- LiEu2CuSb2 in Pmma, no. 51: r²SCAN net magnetic moment 14.00 μB/formula unit
- MnSiN2 in Pna21: r²SCAN net magnetic moment 0.00 μB/formula unit
- NaTi3N4 in C2/m, no. 12: r²SCAN net magnetic moment 0.00 μB/formula unit
- CaCo2Ge2 in I4/mmm, no. 139: r²SCAN (remark: the magnetic order is undecided) net magnetic moment 0.00 μB/formula unit
- Ni3OsO6 in R3, no. 146: r²SCAN net magnetic moment 0.00 μB/formula unit
- CrFe11Si4 in R-3m, no. 166: r²SCAN net magnetic moment 0.00 μB/formula unit
- Y2NF in R-3m, no. 166: r²SCAN net magnetic moment 0.00 μB/formula unit
- MgAl10O16 in R3m, no. 160: r²SCAN net magnetic moment 0.00 μB/formula unit
- VPtS4 in C2/m, no. 12: v2-sregTM (remark: another spin order may be lower) net magnetic moment 1.03 μB/formula unit
- CeTi7N8 in Fm-3m: r²SCAN net magnetic moment 0.00 μB/formula unit
- MgNi3P2 in Pmmn: r²SCAN net magnetic moment 0.00 μB/formula unit
- AgTaO3 in Pnn2: r²SCAN net magnetic moment 0.00 μB/formula unit
- AgZnIn4 in I422, no. 97: r²SCAN net magnetic moment 0.00 μB/formula unit
- Cu2NiSiS4 in I-42m, no. 121: GGA-PBEsol (remark: not the ground state) net magnetic moment 0.88 μB/formula unit
- Ta2O6(NO) in P4mm: r²SCAN+rVV10 net magnetic moment 1.0 μB/formula unit
- NdLuTi2O7 in Ima2, no. 46: r²SCAN+U (remark: 4f moments left out) net magnetic moment 0.00 μB/formula unit